At the DFT (r2SCAN) level, Zn₂BPN₄ (Pc) shows a volume of the unit cell (16 atoms) of 144.2 Å³. According to DFT (PBE), Pb₂CGe (P3m1) has a volume of the unit cell (Z = 2) of 190.7 Å³. At the HSEsol level, GaAlSb₂ (P4̄m2) shows a volume of the unit cell of 113.7 Å³ and a number of formula units Z of 1. At the DFT (r2SCAN) level, TiNiGe₂ (P4/nmm) shows a volume of the unit cell of 115.9 Å³ and a number of atoms in the cell of 8. According to DFT (r2SCAN), HfZr₃C₄ (Cmmm) has a volume of the unit cell of 206.8 Å³ and a number of formula units Z of 2. At the DFT (r2SCAN) level, TaMoSiC3 (Cm) shows a volume of the unit cell (Z = 2) of 148.7 Å³. At the DFT (PBEsol) level, wurtzite MnTe (P6₃mc) (remark: not the ground state) shows a volume of the unit cell (4 atoms) of 123.6 Å³ and a volume per atom of 30.90 Å³. At the DFT (PBEsol) level, RbRhS2 (R3m) shows a volume of the unit cell (hexagonal axes) of 246.3 Å³ and a number of atoms in the cell of 12. At the hybrid DFT (HSE06) level, BaCa₃Ni₆Cu₂ (R3m) shows a volume of the unit cell (hexagonal axes) of 592.1 Å³ and a number of atoms in the cell of 36. According to DFT (r2SCAN), LaPO₄ (P2₁/c) has a volume of the unit cell (24 atoms) of 308.6 Å³. According to DFT (r2SCAN), Sc₃MgC₄ (Immm) has a volume of the unit cell (Z = 2) of 226.4 Å³. According to DFT (r2SCAN), K₄RhO₅ (I4) has a volume of the unit cell of 345.8 Å³ and a number of atoms in the cell of 20. According to r2SCAN+rVV10, TaSF₃ (Immm) has a volume of the unit cell of 168.8 Å³ and a number of atoms in the cell of 10. At the r2SCAN+rVV10 level, La₂OSe₂ (Cmc2₁) shows a volume of the unit cell (20 atoms) of 499.8 Å³. According to DFT (r2SCAN), V₃W₂Bi₂ (I4/mmm) has a volume of the unit cell of 267.8 Å³ and a number of atoms in the cell of 14. At the DFT (r2SCAN) level, Ba₄Sr₆PdPt (C2/m) shows a volume of the unit cell (Z = 2) of 1222 Å³ and a volume per atom of 50.91 Å³. At the PET-OMat-S (machine-learned potential) level, Ni3Si (Fm-3m) shows a volume of the unit cell (16 atoms) of 172.2 Å³. According to DFT (r2SCAN), Cr₃TlB₄ (Pmmm) (remark: doubtful) has a volume of the unit cell (Z = 1) of 87.53 Å³ and a volume per atom of 10.94 Å³. At the OFR2 level, Ti₂TaNbC₄ (P4mm) shows a volume of the unit cell of 85.26 Å³, a number of formula units Z of 1 and a volume per atom of 10.66 Å³. According to DFT (r2SCAN), Co₂RhTe₆ (C2/m) has a volume of the unit cell (18 atoms) of 410.4 Å³. At the DFT (PBEsol) level, ZnFeIr₂ (Fm3̄m) shows a volume of the unit cell (16 atoms) of 212.2 Å³. At the DFT (r2SCAN) level, NiBeP (F4̄3m) shows a volume of the unit cell of 134.6 Å³ and a number of atoms in the cell of 12. According to PET-OMat-S (machine-learned potential), LiLuNiSi (F4̄3m) has a volume of the unit cell (Z = 4) of 229.0 Å³. At the PET-OMat-S (machine-learned potential) level, L12 Ni₃Fe shows a volume of the unit cell of 44.03 Å³ and a number of atoms in the cell of 4. According to DFT (r2SCAN), Cs3Ag (P21/m) has a volume of the unit cell of 639.4 Å³, a number of formula units Z of 2 and a volume per atom of 79.93 Å³. At the MACE-MPA-0 (machine-learned potential) level, In4GaAs2Sb3 (R3m) shows a volume of the unit cell (hexagonal axes) of 968.5 Å³, a number of atoms in the cell of 30 and a volume per atom of 32.28 Å³. At the r2SCAN+U level, AcCr₃(BO₃)₄ (R32) shows a volume of the unit cell (hexagonal axes, 60 atoms) of 612.6 Å³ and a volume per atom of 10.21 Å³. According to DFT (r2SCAN), KTaTe2 (R-3m) has a volume of the unit cell (hexagonal axes, 12 atoms) of 348.4 Å³. According to hybrid DFT (HSE06), YNi₂Si₂ (I4/mmm) has a volume of the unit cell of 147.5 Å³, a number of formula units Z of 2 and a volume per atom of 14.75 Å³. According to DFT (r2SCAN), A15 Ta₃Sn has a volume of the unit cell (Z = 2) of 148.2 Å³ and a volume per atom of 18.53 Å³. According to LAK, wurtzite InSb (P63mc) has a volume of the unit cell (4 atoms) of 150.6 Å³. According to hybrid DFT (HSE06), Li₂CuVS₃Se (Cm) has a volume of the unit cell (16 atoms) of 395.5 Å³.